Calculated properties

PET-OMat-S (machine-learned potential) predicts that YNiSb (F-43m) has a volume of the unit cell (Z = 4) of 256.6 Å³.
LAK gives Hf4CN3 (Pm-3m) a volume of the unit cell (8 atoms) of 95.71 Å³ and a volume per atom of 11.96 Å³.
rSCAN predicts that TaNb2N3 (R32) has a volume of the unit cell (hexagonal axes, Z = 3) of 197.2 Å³ and a volume per atom of 10.96 Å³.
HSE06 gives Co₄V₃TaGe₄ (Pm, monoclinic) a volume of the unit cell of 152.6 Å³, a number of formula units Z of 1 and a volume per atom of 12.72 Å³.
r²SCAN predicts that Co₂YGeSi (I4mm, tetragonal) has a volume of the unit cell (10 atoms) of 149.6 Å³ and a volume per atom of 14.96 Å³.
PBEsol gives Ti₂NiMgO₆ (R3, rhombohedral) a volume of the unit cell (hexagonal axes) of 299.9 Å³, a number of formula units Z of 3 and a volume per atom of 9.997 Å³.
PBEsol predicts that MnCo2Pb (Fm-3m) has a volume of the unit cell (16 atoms) of 216.7 Å³ and a volume per atom of 13.54 Å³.
PET-OMat-S (machine-learned potential) gives ScBiO₃ (R3c, rhombohedral) a volume of the unit cell (hexagonal axes, Z = 6) of 421.8 Å³.
HSEsol gives SnMgPbTe₃ (Imm2, orthorhombic) a volume of the unit cell (Z = 2) of 362.2 Å³ and a volume per atom of 30.19 Å³.
PBE predicts that pyrite-type PdS2 (Pa-3) has a volume of the unit cell (12 atoms) of 211.9 Å³.
PET-OMat-S (machine-learned potential) gives Pd₉Fe₂Hf (P4/mmm, tetragonal) a volume of the unit cell (Z = 1) of 182.1 Å³.
r2SCAN+rVV10 gives MnP2 (Pnnm) a volume of the unit cell of 80.64 Å³ and a number of atoms in the cell of 6.